{"compound": "Sc2CuSn", "space_group": "F-43m", "method": "PET-MAD-S 1.6 (machine-learned potential)", "cell volume V (Z = 4) [Å³]": 310.0}
{"compound": "BaCu2Al9", "space_group": "I4_1/amd", "method": "r2SCAN", "unit cell volume [Å³]": 842.9, "number of formula units Z": 4}